DFT results

Compound, Space group, Case, Theory, Remark, Result
C12H16Cl2O3S, P-1, -, r2SCAN+rVV10, -, hole mass (at 3° from a) 6.8 m_e; hole mass (at 17° from b) 27 m_e
BaIr2GaB, "I4mm, tetragonal", -, r2SCAN meta-GGA, -, formation energy -0.60 eV per atom
La5Ti2O12, C2/m, -, HSE06 hybrid DFT, -, density of states within about 0.4 eV of the Fermi level 0.591 states/eV per atom
Cs4Be3O5, "C2/c, monoclinic", -, r2SCAN meta-GGA, -, nearest neighbours (Be–O) 1.53 Å; nearest neighbours (Cs–O) 2.89 Å
ZnVO3F, P21/m, -, HSE06 hybrid DFT, -, calculated least direct gap 4.13 eV; calculated band gap with spin-orbit coupling 4.04 eV
half-Heusler ZrPdPb, "F-43m, cubic", -, r2SCAN meta-GGA, -, distance to the next valence band 0.00 eV
KAmO3, Pm-3m, -, r2SCAN meta-GGA, -, net magnetic moment 0.00 μB per atom
AgRhS2, "P21/m, monoclinic", -, r2SCAN meta-GGA, -, bulk modulus 98 GPa
La3Gd5O12, "I212121, orthorhombic", T = 300 K, r2SCAN meta-GGA, -, lattice thermal conductivity 6.6 W/(m K); isotopically pure lattice thermal conductivity 6.6 W/(m K); lattice thermal conductivity in 100 nm grains 3.6 W/(m K); lattice thermal diffusivity 3.1 mm²/s; isochoric heat capacity 2.11 MJ/(m³ K); heat capacity weighted anharmonic linewidth percent of frequency 2.0
TaMn2Fe5, "I4/mmm, tetragonal", -, r2SCAN meta-GGA, -, volume 13.0 Å³ per atom
Y2In2GaN5, "R-3m, rhombohedral", (10-10) in-plane biaxial strain of -0.75%, CHGNet 0.3.0 (machine-learned potential), -, lowest optical phonon at the zone centre (negative if imaginary) -135.4 cm⁻¹
PrAgSn, P63mc, -, HSE06 hybrid DFT, 4f levels left out, calculated band gap 0.00 eV
ScYTa2O8, "P2, monoclinic", -, HSE06 hybrid DFT, -, formation energy -3.36 eV per atom
CrSiS3, "R-3, rhombohedral", -, r2SCAN+rVV10, -, distance to the next valence band of its spin 0.34 eV
Rb3YbF6, "P21/c, monoclinic", -, HSE06 hybrid DFT, -, calculated band gap 6.79 eV
Sr3CaMnO6, "R-3c, rhombohedral", -, HSE06 hybrid DFT, -, calculated least direct gap 4.09 eV